DFT-r2SCAN run on ordered Ti2Ge0.5Si0.5N (space group P-6m2, hexagonal) finished: bare intraband plasma frequency ħω_p = 5.02 eV, minimum unscreened ħω_p over polarizations = 2.99 eV, lowest-energy plasmon = 16.30 eV, solar-weighted absorptance of an optically thick sample = 41 %, visible light transmittance of a 10 nm film = 22 %, bandwidth of hyperbolic dispersion = 0.00 eV
DFT-r2SCAN run on Ga4CuCa (space group Cmcm, orthorhombic) finished: bare intraband plasma frequency ħω_p = 5.53 eV, minimum unscreened ħω_p over polarizations = 5.17 eV, lowest-energy plasmon = 13.62 eV, plasmonic quality factor −ε1/ε2 at 633 nm = 0.67, solar-weighted absorptance of an optically thick sample = 27 %, visible light transmittance of a 10 nm film = 15 %
DFT-r2SCAN run on Sn2Ga3RuY3 (space group P-62m, hexagonal) finished: bare intraband plasma frequency ħω_p = 1.92 eV, minimum unscreened ħω_p over polarizations = 1.60 eV, lowest-energy plasmon = 14.16 eV, solar-weighted absorptance of an optically thick sample = 48 %, visible light transmittance of a 10 nm film = 21 %, bandwidth of hyperbolic dispersion = 0.00 eV
r2SCAN+rVV10 run on La3Bi2Se (space group P-3m1) finished: bare intraband plasma frequency ħω_p = 2.79 eV, minimum unscreened ħω_p over polarizations = 2.15 eV, lowest-energy plasmon = 11.20 eV, solar-weighted absorptance of an optically thick sample = 64 %, visible light transmittance of a 10 nm film = 40 %, bandwidth of hyperbolic dispersion = 0.00 eV
DFT-r2SCAN run on RhRuTa2 (space group I4/mmm, tetragonal) finished: bare intraband plasma frequency ħω_p = 6.83 eV, minimum unscreened ħω_p over polarizations = 6.36 eV, lowest-energy plasmon = 10.16 eV, solar-weighted absorptance of an optically thick sample = 39 %, visible light transmittance of a 10 nm film = 16 %, bandwidth of hyperbolic dispersion = 0.00 eV
DFT-r2SCAN run on CuPt2Ca2 (space group C2/c, monoclinic) finished: bare intraband plasma frequency ħω_p = 3.66 eV, minimum unscreened ħω_p over polarizations = 3.28 eV, solar-weighted absorptance of an optically thick sample = 48 %, visible light transmittance of a 10 nm film = 34 %, bandwidth of hyperbolic dispersion = 0.00 eV, mean imaginary part of the interband dielectric function from 800 to 2500 nm = 26
DFT-r2SCAN run on Ta3ScCa4N8 (space group R-3m, rhombohedral) finished: bare intraband plasma frequency ħω_p = 4.22 eV, minimum unscreened ħω_p over polarizations = 3.82 eV, lowest-energy plasmon = 1.63 eV, width of the transparent region above the plasmon frequency = 0.92 eV, solar-weighted absorptance of an optically thick sample = 59 %, visible light transmittance of a 10 nm film = 86 %
DFT-r2SCAN run on Mg3Ni2IrIn3 (space group P-62m) finished: bare intraband plasma frequency ħω_p = 4.55 eV, minimum unscreened ħω_p over polarizations = 4.31 eV, lowest-energy plasmon = 13.38 eV, plasmonic quality factor −ε1/ε2 at 633 nm = 0.26, solar-weighted absorptance of an optically thick sample = 38 %, visible light transmittance of a 10 nm film = 28 %
DFT-r2SCAN run on Cu6Sr2P5 (space group I4/mmm, tetragonal) finished: bare intraband plasma frequency ħω_p = 3.07 eV, minimum unscreened ħω_p over polarizations = 2.68 eV, lowest-energy plasmon = 16.53 eV, solar-weighted absorptance of an optically thick sample = 58 %, visible light transmittance of a 10 nm film = 33 %, bandwidth of hyperbolic dispersion = 0.00 eV
DFT-r2SCAN run on Y2PdAl (space group P4/mmm) finished: bare intraband plasma frequency ħω_p = 3.65 eV, minimum unscreened ħω_p over polarizations = 3.26 eV, lowest-energy plasmon = 12.74 eV, plasmonic quality factor −ε1/ε2 at 633 nm = 0.20, solar-weighted absorptance of an optically thick sample = 43 %, visible light transmittance of a 10 nm film = 29 %
DFT-r2SCAN run on Mg5Pd6Zn (space group Immm) finished: bare intraband plasma frequency ħω_p = 6.94 eV, minimum unscreened ħω_p over polarizations = 6.44 eV, lowest-energy plasmon = 12.56 eV, plasmonic quality factor −ε1/ε2 at 633 nm = 1.1, solar-weighted absorptance of an optically thick sample = 25 %, visible light transmittance of a 10 nm film = 43 %
DFT-r2SCAN run on Y8P3NSe3 (space group R-3m, rhombohedral) finished: bare intraband plasma frequency ħω_p = 2.98 eV, minimum unscreened ħω_p over polarizations = 2.35 eV, lowest-energy plasmon = 16.23 eV, solar-weighted absorptance of an optically thick sample = 59 %, visible light transmittance of a 10 nm film = 64 %, bandwidth of hyperbolic dispersion = 0.00 eV
DFT-r2SCAN run on Y3Mg4 (space group I4/mmm) finished: bare intraband plasma frequency ħω_p = 3.96 eV, minimum unscreened ħω_p over polarizations = 3.09 eV, lowest-energy plasmon = 11.44 eV, plasmonic quality factor −ε1/ε2 at 633 nm = 0.42, solar-weighted absorptance of an optically thick sample = 38 %, visible light transmittance of a 10 nm film = 29 %
DFT-r2SCAN run on SnPd2Ca8 (space group C2/m, monoclinic) finished: bare intraband plasma frequency ħω_p = 2.42 eV, minimum unscreened ħω_p over polarizations = 1.97 eV, lowest-energy plasmon = 9.65 eV, plasmonic quality factor −ε1/ε2 at 633 nm = 0.53, solar-weighted absorptance of an optically thick sample = 42 %, visible light transmittance of a 10 nm film = 43 %
DFT-r2SCAN run on Al4La3Ge6 (space group P-3m1, trigonal) finished: bare intraband plasma frequency ħω_p = 3.59 eV, minimum unscreened ħω_p over polarizations = 0.95 eV, lowest-energy plasmon = 14.35 eV, solar-weighted absorptance of an optically thick sample = 49 %, visible light transmittance of a 10 nm film = 27 %, bandwidth of hyperbolic dispersion = 0.11 eV
DFT-r2SCAN run on Ga3Rh4Mn (space group R-3m, rhombohedral) finished: bare intraband plasma frequency ħω_p = 4.21 eV, minimum unscreened ħω_p over polarizations = 3.87 eV, lowest-energy plasmon = 19.56 eV, solar-weighted absorptance of an optically thick sample = 48 %, visible light transmittance of a 10 nm film = 25 %, bandwidth of hyperbolic dispersion = 0.00 eV
DFT-r2SCAN run on TaLiH4 (space group P4/mmm, tetragonal) finished: bare intraband plasma frequency ħω_p = 3.16 eV, minimum unscreened ħω_p over polarizations = 1.19 eV, lowest-energy plasmon = 7.56 eV, plasmonic quality factor −ε1/ε2 at 633 nm = 0.06, solar-weighted absorptance of an optically thick sample = 56 %, visible light transmittance of a 10 nm film = 38 %